Computed values

Formula & Space group & Method & Remark & Result \\
\hline
WC-type molybdenum mononitride & - & PBEsol & - & unit cell volume 19.75 Å³; number of atoms in the cell 2 \\
ScHfZn$_{4}$ & #123 & r²SCAN & - & cell volume (Z = 1) 99.37 Å³ \\
WNiRhPt & #119 & r²SCAN & - & conventional cell volume 109.6 Å³; number of atoms in the cell 8 \\
BN & P-6m2 & LDA & - & unit cell volume 34.00 Å³; number of atoms in the cell 4 \\
Fe$_{6}$Co$_{5}$Ni & #65 & PBEsol & - & conventional cell volume (Z = 2) 263.7 Å³ \\
CuInAl$_{4}$S$_{8}$ & #160 & SevenNet-0 (machine-learned potential) & - & volume of the conventional unit cell (hexagonal axes) 790.8 Å³; number of atoms in the cell 42; volume per atom 18.83 Å³ \\
InAu$_{2}$Bi & #2 & PBEsol & - & cell volume 187.6 Å³; number of atoms in the cell 8 \\
Bi$_{2}$ZnO$_{6}$ & #136 & r²SCAN & - & cell volume V (18 atoms) 230.4 Å³ \\
CaMg$_{2}$As$_{2}$ & #164 & RPBE & - & unit-cell volume (Z = 1) 124.1 Å³ \\
HfTiAsP & P-6m2 & MACE-MPA-0 (machine-learned potential) & - & volume of the conventional unit cell 141.6 Å³; number of formula units Z 2; volume per atom 17.70 Å³ \\
CuGa3P2Se2 & P-4m2 & HSE06 & - & unit cell volume 169.9 Å³; number of atoms in the cell 8 \\
Cd6SSeTe4 & P-3m1 & vdW-DF2 & - & unit cell volume (Z = 1) 355.8 Å³; volume per atom 29.65 Å³ \\
LaCu$_{5}$Si & #12 & r²SCAN & - & unit cell volume (140 atoms) 2199 Å³ \\
Cr$_{2}$WMoN$_{4}$ & #8 & LAK & doubtful: this method may have relaxed the cell to another structure than the given one & volume of the conventional unit cell 151.9 Å³; number of formula units Z 2 \\
RbFeO6I & P312 & CHGNet 0.3.0+D3(BJ) (machine-learned potential) & - & unit cell volume (9 atoms) 142.7 Å³ \\
CrFeSb$_{4}$ & #10 & r²SCAN & - & unit cell volume (Z = 1) 132.0 Å³ \\
Hf$_{4}$CN$_{3}$ & #164 & PBEsol & - & conventional cell volume (8 atoms) 93.16 Å³; volume per atom 11.64 Å³ \\
Ru$_{2}$TiGe & #225 & r²SCAN & - & unit-cell volume (Z = 4) 220.3 Å³ \\
Mg$_{3}$NiIn$_{3}$Ge$_{2}$ & #189 & r²SCAN & - & conventional cell volume (Z = 1) 177.7 Å³ \\
palladium disulfide & #166 & r2SCAN+rVV10 & - & unit cell volume (hexagonal axes, 9 atoms) 175.8 Å³ \\
La$_{3}$CuO$_{2}$S$_{3}$ & #62 & r2SCAN0 & - & unit cell volume 693.7 Å³; number of atoms in the cell 36; volume per atom 19.27 Å³ \\
CdMgS$_{2}$ & #160 & vdW-DF-C09 & - & cell volume V (hexagonal axes) 577.0 Å³; number of formula units Z 6 \\
CrWCl$_{4}$F$_{2}$ & #2 & PBEsol & - & cell volume 156.3 Å³; number of formula units Z 1; volume per atom 19.53 Å³ \\
PbICl3 & C2/m & r2SCAN+rVV10 & - & volume of the conventional unit cell 630.0 Å³; number of formula units Z 4; volume per atom 31.50 Å³ \\